Computed values

LaCoIrP2 [I-4m2]
functional: r2SCAN meta-GGA
number of electrons in occupied 5d states per La atom: 2.2
EF-referenced center of mass of the occupied La 5d partial DOS: -3.10 eV
number of electrons in occupied 4f states per La atom: 0.2
EF-referenced center of mass of the occupied La 4f partial DOS: -1.85 eV
number of electrons in occupied 3d states per Co atom: 7.9
EF-referenced center of mass of the occupied Co 3d partial DOS: -2.30 eV

Ce3Mg2Pt3Ga [Amm2]
functional: r2SCAN meta-GGA
number of electrons in occupied 4s states per Ga atom: 1.3
EF-referenced center of mass of the occupied Ga 4s partial DOS: -6.39 eV
number of electrons in occupied 4p states per Ga atom: 2.2
EF-referenced center of mass of the occupied Ga 4p partial DOS: -2.64 eV

C10H11N3O5 [P-1]
functional: r²SCAN+rVV10
number of electrons in occupied 2p states per C atom: 2.6
band center ε_2p − E_VBM of occupied C states: -4.61 eV
number of electrons in occupied 1s states per H atom: 0.6
band center ε_1s − E_VBM of occupied H states: -5.66 eV
number of electrons in occupied 2p states per O atom: 4.6
band center ε_2p − E_VBM of occupied O states: -3.30 eV

Am2Ti2O5S2 [I4/mmm]
functional: r2SCAN meta-GGA
number of electrons in occupied 6d states per Am atom: 1.4
EF-referenced center of mass of the occupied Am 6d partial DOS: -3.85 eV
number of electrons in occupied 5f states per Am atom: 6.3
EF-referenced center of mass of the occupied Am 5f partial DOS: -1.00 eV
number of electrons in occupied 3d states per Ti atom: 2.0
EF-referenced center of mass of the occupied Ti 3d partial DOS: -5.54 eV

LiBi3O4At2 [Amm2]
functional: r2SCAN meta-GGA
number of electrons in occupied 6s states per Bi atom: 1.8
band center ε_6s − E_VBM of occupied Bi states: -9.67 eV
number of electrons in occupied 6p states per Bi atom: 1.5
band center ε_6p − E_VBM of occupied Bi states: -4.38 eV
number of electrons in occupied 2p states per O atom: 5.0
band center ε_2p − E_VBM of occupied O states: -3.67 eV

ordered Cs0.5K0.5SbO2 [C2]
functional: r2SCAN meta-GGA
number of electrons in occupied 5p states per Sb atom: 1.7
band center ε_5p − E_VBM of occupied Sb states: -3.28 eV
number of electrons in occupied 2p states per O atom: 5.1
band center ε_2p − E_VBM of occupied O states: -2.73 eV

uranyl tellurite [Pbcm]
functional: r²SCAN+rVV10
number of electrons in occupied 6d states per U atom: 1.7
band center ε_6d − E_VBM of occupied U states: -3.45 eV
number of electrons in occupied 5f states per U atom: 2.6
band center ε_5f − E_VBM of occupied U states: -1.91 eV
number of electrons in occupied 5s states per Te atom: 1.4
band center ε_5s − E_VBM of occupied Te states: -8.05 eV

C16H12O4Sn [P-42_1c]
functional: r²SCAN+rVV10
number of electrons in occupied 2p states per C atom: 2.8
band center ε_2p − E_VBM of occupied C states: -4.20 eV
number of electrons in occupied 2p states per O atom: 4.1
band center ε_2p − E_VBM of occupied O states: -5.13 eV